DFT results

a learned potential, harmonic, on a structure that the potential relaxed and DFT didn't gives HgB2S2 (P-3m1) (element: Hg) an ω_upper/ω_lower of the lowest phonon gap (MLIP, 1 if none) of 1.3, a zero-point vibrational energy (ZPVE) from a machine-learning interatomic potential of 77.4 meV per atom, a vibrational entropy at 298 K by a learned potential of 114.0 J/(mol K) and a centroid of the Hg partial VDOS from a machine-learned force field (MLFF) of 48 1/cm.
a learned potential, harmonic, on a structure that the potential relaxed and DFT didn't gives lithium tetracyanoborate (LiBC4N4) (P-43m) an ω_upper/ω_lower of the lowest phonon gap (MLIP, 1 if none) of 1.56, a zero-point vibrational energy (ZPVE) from a machine-learning interatomic potential of 117.7 meV per atom and a vibrational entropy at 298 K by a learned potential of 200 J/(mol K).
a learned potential, harmonic, on a structure that the potential relaxed and DFT didn't gives anti-Ruddlesden–Popper Bi2Ca4O (element: O) an ω_upper/ω_lower of the lowest phonon gap (MLIP, 1 if none) of 1.04, a zero-point vibrational energy (ZPVE) from a machine-learning interatomic potential of 30.9 meV per atom, a vibrational entropy at 298 K by a learned potential of 247.8 J/(mol K), a centroid of the O partial VDOS from a machine-learned force field (MLFF) of 299 1/cm and a one-dimensional root-mean-square displacement of oxygen at 298 K (MLIP) of 0.125 angstrom.
PET-OMat, harmonic, on a structure that the potential relaxed and DFT didn't predicts that MnO6SrW (P312) has an ω_upper/ω_lower of the lowest phonon gap (MLIP, 1 if none) of 1.08, a zero-point vibrational energy (ZPVE) from a machine-learning interatomic potential of 67.7 meV per atom and a vibrational entropy at 298 K by a learned potential of 180.0 J/(mol K).
PET-MAD, harmonic, on a structure that the potential relaxed and DFT didn't predicts that BaS5SrY2 (Cmcm) has an ω_upper/ω_lower of the lowest phonon gap (MLIP, 1 if none) of 1, a zero-point vibrational energy (ZPVE) from a machine-learning interatomic potential of 32.1 meV per atom and a vibrational entropy at 298 K by a learned potential of 297.9 J/(mol K).
PET-MAD, harmonic, on a structure that the potential relaxed and DFT didn't predicts that N3NbSnSr (Pbcn) has an ω_upper/ω_lower of the lowest phonon gap (MLIP, 1 if none) of 1.06, a zero-point vibrational energy (ZPVE) from a machine-learning interatomic potential of 57.7 meV per atom and a vibrational entropy at 298 K by a learned potential of 145.8 J/(mol K).
PET-OMat, harmonic, on a structure that the potential relaxed and DFT didn't predicts that IrO5Sc2 (C2/c) has an ω_upper/ω_lower of the lowest phonon gap (MLIP, 1 if none) of 1, a zero-point vibrational energy (ZPVE) from a machine-learning interatomic potential of 64.8 meV per atom and a vibrational entropy at 298 K by a learned potential of 151.2 J/(mol K).
a learned potential, harmonic, on a structure that the potential relaxed and DFT didn't gives Ga8Mg3S6Se9 (P1) (element: Mg) an ω_upper/ω_lower of the lowest phonon gap (MLIP, 1 if none) of 1.05, a zero-point vibrational energy (ZPVE) from a machine-learning interatomic potential of 37.0 meV per atom, a vibrational entropy at 298 K by a learned potential of 824 J/(mol K), a centroid of the Mg partial VDOS from a machine-learned force field (MLFF) of 274 1/cm and a one-dimensional root-mean-square displacement of magnesium at 298 K (MLIP) of 0.122 angstrom.
PET-OMat, harmonic, on a structure that the potential relaxed and DFT didn't predicts that N3NiTi2V2 (P21/m) has an ω_upper/ω_lower of the lowest phonon gap (MLIP, 1 if none) of 1.17, a zero-point vibrational energy (ZPVE) from a machine-learning interatomic potential of 63.0 meV per atom and a vibrational entropy at 298 K by a learned potential of 154.4 J/(mol K).
PET-MAD, harmonic, on a structure that the potential relaxed and DFT didn't predicts that O5Sn2Sr (Pbam) has an ω_upper/ω_lower of the lowest phonon gap (MLIP, 1 if none) of 1, a zero-point vibrational energy (ZPVE) from a machine-learning interatomic potential of 63.7 meV per atom and a vibrational entropy at 298 K by a learned potential of 164.0 J/(mol K).
PET-OMat, harmonic, on a structure that the potential relaxed and DFT didn't gives MgSn2Y3 (Immm) an ω_upper/ω_lower of the lowest phonon gap (MLIP, 1 if none) of 1.1, a zero-point vibrational energy (ZPVE) from a machine-learning interatomic potential of 23.6 meV per atom and a vibrational entropy at 298 K by a learned potential of 236.4 J/(mol K).
PET-MAD, harmonic, on a structure that the potential relaxed and DFT didn't predicts that LaO (Fm-3m) has an ω_upper/ω_lower of the lowest phonon gap (MLIP, 1 if none) of 1.53, a zero-point vibrational energy (ZPVE) from a machine-learning interatomic potential of 38.3 meV per atom and a vibrational entropy at 298 K by a learned potential of 58.4 J/(mol K).